First-principles data

| Crystal | Symmetry | System | Method | Calculated electronic band gap [eV] | measured |
|---|---|---|---|---|---|
| zinc-blende Si0.5Ge0.5 | F-43m | -2.4% equibiaxial strain in (001), other strain components zero | PBEsol | 0.3 | Si0.5Ge0.5 (alloy, amorphous): optical gap 1.43 eV (film, hydrogenated a-Si,Ge:H, about 50 at.% Ge, magnetron sputtered, Tauc plot) |
| RbS | Immm | - | r2SCAN+rVV10 | 1.9 | - |
| SrMg2CrN4 | I-42m | - | HSE06 | 2.2 | - |
| PbHfPBr | - | 2D slab | HSE06 | 0.0 | - |
| CuBiBaS3 | Cmcm | - | HSE06 | 2.2 | - |
| B2AsN | P-4m2 | - | GFN1-xTB (tight binding) | 2.1 | - |
| TlGeSbO6 | P312 | - | r2SCAN | 1.1 | - |
| GaLiCs2F6 | P-3m1 | - | HSE06 | 8.8 | - |
| tetragonal PtS | - | - | HSE06 | 1.7 | band gap 0.64 eV (thermal gap) |
| Ta2Hf4O13 | P-1 | - | HSE06 | 5.0 | - |
| Ga2Sb2Te5 | P3m1 | start: r²SCAN | GW (G0W0@r2SCAN) | 0.9 | - |
| cadmium dolomite (Mg0.5Cd0.5CO3) | - | - | HSE06 | 5.6 | - |